DFT results

## CoSeI (Pmmn, No. 59)
r2SCAN+rVV10 results
energy above hull (E_hull): 70 meV/atom
cohesion energy: 3.29 eV/atom
electronic density of states at the Fermi level N(E_F): 0.27 per eV per atom
bare linear specific-heat coefficient γ_b: 1.95 mJ/(mol K²)
ρ: 6.12 g/cm^3
heat of formation with spin-orbit effects included: -0.237 eV/atom

## Mn2FeCoAl8 (I4/mmm, No. 139)
PBEsol+DMFT results
Sommerfeld coefficient: 72.78 mJ/(mol K²)

## orthorhombic nickel arsenate (Ni3(AsO4)2)
r2SCAN+U, quasi-harmonic to first order, at constant pressure, with the electrons' part, if any results
isobaric heat capacity Cp at 300 K from r2SCAN with a Hubbard U correction: 239 J/(mol K)
observed: Ni3(AsO4)2 (phase not stated): heat capacity = 265.4 J/(mol K) (298.15 K)

## Ba2IrGa7 (P-4m2, No. 115)
r2SCAN meta-GGA results
energy above hull (E_hull): 89 meV/atom
cohesion energy: 3.57 eV/atom
electronic density of states at the Fermi level N(E_F): 0.37 per eV per atom
bare linear specific-heat coefficient γ_b: 8.8 mJ/(mol K²)
ρ: 7.28 g/cm^3
heat of formation with spin-orbit effects included: -0.457 eV/atom

## Ba2Pt4Sn3Bi (P-4m2, No. 115)
r2SCAN meta-GGA results
energy above hull (E_hull): 21 meV/atom
cohesion energy: 4.70 eV/atom
electronic density of states at the Fermi level N(E_F): 0.53 per eV per atom
bare linear specific-heat coefficient γ_b: 12.4 mJ/(mol K²)
ρ: 10.82 g/cm^3
heat of formation with spin-orbit effects included: -0.764 eV/atom

## Ti4CuC2 (Cmcm)
r2SCAN meta-GGA results
energy above hull (E_hull): 48 meV/atom
cohesion energy: 6.05 eV/atom
electronic density of states at the Fermi level N(E_F): 0.53 per eV per atom
bare linear specific-heat coefficient γ_b: 8.68 mJ/(mol K²)
ρ: 5.24 g/cm^3

## Li2YbTaF8 (I-4, No. 82)
r2SCAN meta-GGA results
energy above hull (E_hull): 58 meV/atom
cohesion energy: 5.15 eV/atom
electronic density of states at the Fermi level N(E_F): 0.55 per eV per atom
bare linear specific-heat coefficient γ_b: 15.5 mJ/(mol K²)
ρ: 6.32 g/cm^3
heat of formation with spin-orbit effects included: -3.464 eV/atom

## Sc4Rh2CuAu (R-3m, No. 166)
r2SCAN meta-GGA results
energy above hull (E_hull): 44 meV/atom
cohesion energy: 5.07 eV/atom
electronic density of states at the Fermi level N(E_F): 0.56 per eV per atom
bare linear specific-heat coefficient γ_b: 10.56 mJ/(mol K²)
ρ: 7.72 g/cm^3
heat of formation with spin-orbit effects included: -0.791 eV/atom

## ScMo5 (C2/m, No. 12)
r2SCAN meta-GGA results
energy above hull (E_hull): 43 meV/atom
cohesion energy: 5.32 eV/atom
electronic density of states at the Fermi level N(E_F): 0.64 per eV per atom
bare linear specific-heat coefficient γ_b: 9.00 mJ/(mol K²)
ρ: 8.94 g/cm^3

## PtAl4 (I4/mmm)
DFT (PBEsol) results
entropy (298.15 K): 147.70 J/(mol K)

## SrLa2Te4 (I-42d, No. 122)
r2SCAN+rVV10 results
lattice vibrational entropy at 50 K: 54.6 J/(mol K)
lattice vibrational entropy at 100 K: 140.7 J/(mol K)
lattice vibrational entropy at 200 K: 251.3 J/(mol K)
lattice vibrational entropy at 298 K: 318.5 J/(mol K)
lattice vibrational entropy at 600 K: 439.6 J/(mol K)
lattice vibrational entropy at 1000 K: 528.5 J/(mol K)

## Fe3Sn (Pm-3n, No. 223)
PBEsol+DMFT results
Sommerfeld coefficient: 160.44 mJ/(mol K²)

## Al30.5Sr11.9O57.6 glass
r2SCAN+rVV10 results
remark: a learned potential made the glass
vibrational entropy (300 K): 2.07 k_B per atom
energy of zero-point motion: 80.6 meV/atom

## Ti2InC (R3m, No. 160)
r2SCAN meta-GGA results
energy above hull (E_hull): 28 meV/atom
cohesion energy: 5.61 eV/atom
electronic density of states at the Fermi level N(E_F): 0.28 per eV per atom
bare linear specific-heat coefficient γ_b: 2.68 mJ/(mol K²)
ρ: 6.15 g/cm^3
observed: Ti2InC (P63/mmc): density = 6.19 g/cm³ (X-ray diffraction)

## Cs3V2Br9 (P6_3/mmc, No. 194)
r2SCAN+U+rVV10 results
lattice vibrational entropy at 50 K: 140 J/(mol K)
lattice vibrational entropy at 100 K: 307 J/(mol K)
lattice vibrational entropy at 200 K: 518 J/(mol K)
lattice vibrational entropy at 298 K: 651 J/(mol K)
lattice vibrational entropy at 600 K: 892 J/(mol K)
lattice vibrational entropy at 1000 K: 1068 J/(mol K)

## ordered Hf0.5Ti0.5Mn (Fm-3m, No. 225)
r2SCAN meta-GGA results
energy above hull (E_hull): 101 meV/atom
cohesion energy: 4.42 eV/atom
electronic density of states at the Fermi level N(E_F): 1.35 per eV per atom
bare linear specific-heat coefficient γ_b: 6.36 mJ/(mol K²)
ρ: 8.57 g/cm^3
heat of formation with spin-orbit effects included: -0.049 eV/atom